r2SCAN meta-GGA predicts that ν-NdBO₃ (at 300 K) has a κ_lat of 2.7 W/(m·K), a monoisotopic lattice thermal conductivity of 2.7 W/(m·K), a κ_lat (grain size 100 nm) of 2.2 W/(m·K), a lattice contribution to the thermal diffusivity of 1.2 mm²/s, an isochoric heat capacity per unit volume of 2.24 MJ/(m³ K) and a heat-capacity-weighted anharmonic linewidth-to-frequency ratio in percent of 2.8. r2SCAN+U predicts that orthorhombic NiSm₂BaO₅ (space group Immm) (at 300 K) has a κ_lat of 2.7 W/(m·K), a monoisotopic lattice thermal conductivity of 2.8 W/(m·K), a κ_lat (grain size 100 nm) of 2.3 W/(m·K), a lattice contribution to the thermal diffusivity of 1.1 mm²/s, an isochoric heat capacity per unit volume of 2.44 MJ/(m³ K) and a heat-capacity-weighted anharmonic linewidth-to-frequency ratio in percent of 5.2. r2SCAN meta-GGA predicts that triclinic Ta₂Mg₂O₇ (space group P1̄) (at 600 K) has a lattice thermal conductivity (κl) along [100] of 2.2 W/(m·K), a LTC along the b-axis of 2.4 W/(m·K) and a κL,c of 2.4 W/(m·K). r2SCAN+rVV10 predicts that salesite (CuIO₄H) (at 300 K) has a κ_lat of 3.3 W/(m·K), a monoisotopic lattice thermal conductivity of 3.3 W/(m·K), a κ_lat (grain size 100 nm) of 2.7 W/(m·K), a lattice contribution to the thermal diffusivity of 1.3 mm²/s and an isochoric heat capacity per unit volume of 2.43 MJ/(m³ K). r2SCAN+rVV10 gives trigonal ordered Mg₀.₅Zn₀.₅Te (space group P3m1) (at 300 K) a κ_lat of 9.1 W/(m·K), a monoisotopic lattice thermal conductivity of 9.4 W/(m·K), a κ_lat (grain size 100 nm) of 4.6 W/(m·K), a lattice contribution to the thermal diffusivity of 7.1 mm²/s, an isochoric heat capacity per unit volume of 1.28 MJ/(m³ K) and a heat-capacity-weighted anharmonic linewidth-to-frequency ratio in percent of 0.99. r2SCAN+rVV10 predicts that orthorhombic Sn₂CaO₃ (space group Pnma) (at 600 K) has a lattice thermal conductivity (κl) along [100] of 4.8 W/(m·K), a LTC along the b-axis of 1.2 W/(m·K) and a κL,c of 2.6 W/(m·K). r2SCAN+U gives trigonal Cr₂Al₄O₉ (space group P3̄c1) (at 600 K) a lattice thermal conductivity (κl) along [100] of 12 W/(m·K), a LTC along the b-axis of 12 W/(m·K) and a κL,c of 12 W/(m·K). r2SCAN+rVV10 predicts that MnCr2Se6 (space group C2/m) (at 300 K) (remark: metallic, and in good metals electrons carry most of the heat; the lattice part leaves out scattering by electrons, so may be too high) has a lattice thermal conductivity (κl) along [100] of 3.4 W/(m·K), a LTC along the b-axis of 10 W/(m·K) and a κL,c of 4.9 W/(m·K). r2SCAN+U gives orthorhombic Al₂MnO₄ (space group Imma) (at 600 K) a κ_lat of 7.1 W/(m·K), a monoisotopic lattice thermal conductivity of 7.1 W/(m·K), a κ_lat (grain size 100 nm) of 5.3 W/(m·K), a lattice contribution to the thermal diffusivity of 1.9 mm²/s, an isochoric heat capacity per unit volume of 3.81 MJ/(m³ K) and a heat-capacity-weighted anharmonic linewidth-to-frequency ratio in percent of 3.3. r2SCAN meta-GGA gives orthorhombic NdPS (space group Pnma) (at 300 K) a lattice thermal conductivity (κl) along [100] of 6.2 W/(m·K), a LTC along the b-axis of 8.2 W/(m·K) and a κL,c of 3.3 W/(m·K). r2SCAN meta-GGA predicts that Gd2CuO4 (space group Cmce) (at 600 K) has a κ_lat of 3.4 W/(m·K), a monoisotopic lattice thermal conductivity of 3.4 W/(m·K), a κ_lat (grain size 100 nm) of 3.0 W/(m·K), a lattice contribution to the thermal diffusivity of 1.1 mm²/s, an isochoric heat capacity per unit volume of 3.05 MJ/(m³ K) and a heat-capacity-weighted anharmonic linewidth-to-frequency ratio in percent of 5.4. r2SCAN meta-GGA predicts that monoclinic MoGd₂O₆ (at 300 K) has a κ_lat of 2.6 W/(m·K), a monoisotopic lattice thermal conductivity of 2.7 W/(m·K), a κ_lat (grain size 100 nm) of 2.1 W/(m·K), a lattice contribution to the thermal diffusivity of 1.1 mm²/s, an isochoric heat capacity per unit volume of 2.43 MJ/(m³ K) and a heat-capacity-weighted anharmonic linewidth-to-frequency ratio in percent of 2.5. r2SCAN+U gives La2ZnNiO6 (space group R-3) (at 300 K) a lattice thermal conductivity (κl) along [100] of 2.2 W/(m·K), a LTC along the b-axis of 2.2 W/(m·K) and a κL,c of 2.7 W/(m·K). r2SCAN meta-GGA gives orthorhombic BaGeO₃ (at 300 K) a κ_lat of 1.5 W/(m·K), a monoisotopic lattice thermal conductivity of 1.5 W/(m·K), a κ_lat (grain size 100 nm) of 1.2 W/(m·K), a lattice contribution to the thermal diffusivity of 0.78 mm²/s, an isochoric heat capacity per unit volume of 1.90 MJ/(m³ K) and a heat-capacity-weighted anharmonic linewidth-to-frequency ratio in percent of 4.3. r2SCAN meta-GGA gives rhombohedral MgSiB₂O₆ (space group R3̄) (at 600 K) a lattice thermal conductivity (κl) along [100] of 14 W/(m·K), a LTC along the b-axis of 14 W/(m·K) and a κL,c of 7.5 W/(m·K). r2SCAN+rVV10 gives RbAu3S2 (space group P-3m1) (at 300 K) a lattice thermal conductivity (κl) along [100] of 0.48 W/(m·K), a LTC along the b-axis of 0.48 W/(m·K) and a κL,c of 0.38 W/(m·K). r2SCAN meta-GGA gives rhombohedral Cr₃Mg₂YS₈ (space group R3̄m) (at 600 K) a lattice thermal conductivity (κl) along [100] of 5.3 W/(m·K), a LTC along the b-axis of 5.3 W/(m·K) and a κL,c of 5.6 W/(m·K). r2SCAN+rVV10 predicts that VSb3Se8 (space group R-3m) (at 600 K) (remark: metallic, and in good metals electrons carry most of the heat; the lattice part leaves out scattering by electrons, so may be too high) has a lattice thermal conductivity (κl) along [100] of 4.2 W/(m·K), a LTC along the b-axis of 4.2 W/(m·K) and a κL,c of 0.73 W/(m·K). r2SCAN meta-GGA gives rhombohedral Ru₃Hf₂Sb₂ (space group R3m) (at 600 K) a lattice thermal conductivity (κl) along [100] of 5.2 W/(m·K), a LTC along the b-axis of 5.2 W/(m·K) and a κL,c of 4.6 W/(m·K). r2SCAN meta-GGA predicts that orthorhombic Fe₂BaOS₂ (space group Pmmn) (at 300 K) has a κ_lat of 4.3 W/(m·K), a monoisotopic lattice thermal conductivity of 4.3 W/(m·K), a κ_lat (grain size 100 nm) of 2.7 W/(m·K), a lattice contribution to the thermal diffusivity of 2.4 mm²/s, an isochoric heat capacity per unit volume of 1.82 MJ/(m³ K) and a heat-capacity-weighted anharmonic linewidth-to-frequency ratio in percent of 1.9. r2SCAN meta-GGA predicts that tetragonal AuNaF₄ (space group I4/mcm) (at 300 K) has a lattice thermal conductivity (κl) along [100] of 1.5 W/(m·K), a LTC along the b-axis of 1.5 W/(m·K) and a κL,c of 1.7 W/(m·K). r2SCAN meta-GGA gives trigonal IrSnCaO₆ (space group P3̄1c) (at 300 K) a lattice thermal conductivity (κl) along [100] of 9.1 W/(m·K), a LTC along the b-axis of 9.1 W/(m·K) and a κL,c of 3.7 W/(m·K). r2SCAN meta-GGA gives tetragonal Ho₄Na₅Si₄O₁₆F (space group I4̄) (at 300 K) a lattice thermal conductivity (κl) along [100] of 1.6 W/(m·K), a LTC along the b-axis of 1.6 W/(m·K) and a κL,c of 2.2 W/(m·K). r2SCAN+rVV10 gives hexagonal CrSeS (space group P6₃mc) (at 600 K) a κ_lat of 14 W/(m·K), a monoisotopic lattice thermal conductivity of 15 W/(m·K), a κ_lat (grain size 100 nm) of 9.0 W/(m·K), a lattice contribution to the thermal diffusivity of 6.6 mm²/s, an isochoric heat capacity per unit volume of 2.16 MJ/(m³ K) and a heat-capacity-weighted anharmonic linewidth-to-frequency ratio in percent of 1.1. r2SCAN meta-GGA gives tetragonal ZrF₄ (at 600 K) a lattice thermal conductivity (κl) along [100] of 2.4 W/(m·K), a LTC along the b-axis of 2.4 W/(m·K) and a κL,c of 3.2 W/(m·K). r2SCAN+rVV10 gives GdSI (space group Pmmn) (at 300 K) a κ_lat of 2.0 W/(m·K), a monoisotopic lattice thermal conductivity of 2.0 W/(m·K), a κ_lat (grain size 100 nm) of 1.6 W/(m·K), a lattice contribution to the thermal diffusivity of 1.7 mm²/s, an isochoric heat capacity per unit volume of 1.13 MJ/(m³ K) and a heat-capacity-weighted anharmonic linewidth-to-frequency ratio in percent of 2.1. r2SCAN meta-GGA predicts that tetragonal RuAsO₄ (space group I4₁md) (at 600 K) has a lattice thermal conductivity (κl) along [100] of 5.3 W/(m·K), a LTC along the b-axis of 5.3 W/(m·K) and a κL,c of 8.1 W/(m·K). r2SCAN+rVV10 gives RbAgThSe3 (space group Cmcm) (at 300 K) a κ_lat of 1.6 W/(m·K), a monoisotopic lattice thermal conductivity of 1.6 W/(m·K), a κ_lat (grain size 100 nm) of 1.2 W/(m·K), a lattice contribution to the thermal diffusivity of 1.1 mm²/s, an isochoric heat capacity per unit volume of 1.37 MJ/(m³ K) and a heat-capacity-weighted anharmonic linewidth-to-frequency ratio in percent of 2.3. r2SCAN+U gives monoclinic FeLi₂F₅ (space group C2/c) (at 300 K) a lattice thermal conductivity (κl) along [100] of 1.9 W/(m·K), a LTC along the b-axis of 2.1 W/(m·K) and a κL,c of 2.5 W/(m·K). r2SCAN meta-GGA predicts that monoclinic Al₂CuO₄ (space group Cm) (at 600 K) has a lattice thermal conductivity (κl) along [100] of 2.8 W/(m·K), a LTC along the b-axis of 2.8 W/(m·K) and a κL,c of 2.5 W/(m·K). r2SCAN+rVV10 predicts that tetragonal AlGaZnTe₄ (space group I4̄) (at 600 K) has a lattice thermal conductivity (κl) along [100] of 2.9 W/(m·K), a LTC along the b-axis of 2.9 W/(m·K) and a κL,c of 3.1 W/(m·K). r2SCAN+rVV10 gives NiGeSe3 (space group C2/m) (at 600 K) a κ_lat of 3.4 W/(m·K), a monoisotopic lattice thermal conductivity of 3.4 W/(m·K), a κ_lat (grain size 100 nm) of 2.8 W/(m·K), a lattice contribution to the thermal diffusivity of 1.9 mm²/s, an isochoric heat capacity per unit volume of 1.75 MJ/(m³ K) and a heat-capacity-weighted anharmonic linewidth-to-frequency ratio in percent of 2.5.